Crystal	Symmetry	Method	Result
Ba1 Nb2 O5	Cmmm, No. 65	r2SCAN	cell volume 205.6 Å³; number of formula units Z 2
Ag8 Al1 Ga3	Cm, No. 8	PBEsol	cell volume 391.4 Å³; number of formula units Z 2
Pb4 Se5 Sr1	Immm, No. 71	r2SCAN	cell volume (20 atoms) 596.2 Å³
Hf4 Mo1 Nb1	Cmmm, No. 65	r2SCAN+D3(BJ)-ATM	cell volume (Z = 2) 241.3 Å³